Computed values

PtAuIn₂(101̄1) surface (P3̄m1, No. 164), terminated by a half layer of Pt over In
functional: r²SCAN
outer atoms move out from slab middle (Pt): -0.27 Å

Ba₂CaPt₇B₂(101̄4) surface (R3̄m, No. 166), terminated by Ba over B
functional: r²SCAN
outer atoms move out from slab middle (Ba): 0.12 Å

sulvanite Cu3NbTe4 (P-43m), (100) surface, ending in half a plane of Cu over 2 Te
functional: r2SCAN+rVV10
outer atoms move out from slab middle (Cu): -0.36 Å

K4Fe2O5 (P21/c), (100) surface, ending in K over O
functional: r2SCAN+U
outer atoms move out from slab middle (K): -0.04 Å

BaBi₂O₆(101̄1) surface (P3̄1m, No. 162), terminated by O over O and Bi
functional: r²SCAN
outer atoms move out from slab middle (O): -0.08 Å

MnFeSi₂(100) surface (P2₁, No. 4), terminated by FeSi over Si
functional: r²SCAN
outer atoms move out from slab middle (Si): 0.05 Å
outer atoms move out from slab middle (Fe): -0.14 Å

V2Te2O7F2 (P-1), (010) surface, ending in O over F
functional: r2SCAN+U+rVV10
outer atoms move out from slab middle (O): -0.01 Å

Sr₂CuAgAs₂(112̄4) surface (P6̄m2, No. 187), terminated by Sr₂CuAgAs₂ over Sr₂CuAgAs₂
functional: r²SCAN
outer atoms move out from slab middle (Sr): -0.08 Å
outer atoms move out from slab middle (Cu): -0.48 Å
outer atoms move out from slab middle (Ag): -0.09 Å

ZrNiAl (P-62m), (10-10) surface, ending in Zr over Ni
functional: r²SCAN
outer atoms move out from slab middle (Zr): -0.14 Å

CoPtTe4 (P2/m), (100) surface, ending in 2 Te over CoPt
functional: r2SCAN+rVV10
outer atoms move out from slab middle (Te): 0.03 Å

Mg₃Ru₂(100) surface (P4₁32, No. 213), terminated by Mg over Ru
functional: r²SCAN
outer atoms move out from slab middle (Mg): 0.06 Å

CaNiIn₂(100) surface (Cmcm, No. 63), terminated by CaNiIn₂ over CaNiIn₂
functional: r²SCAN
outer atoms move out from slab middle (Ca): -0.08 Å
outer atoms move out from slab middle (Ni): -0.20 Å
outer atoms move out from slab middle (In): 0.02 Å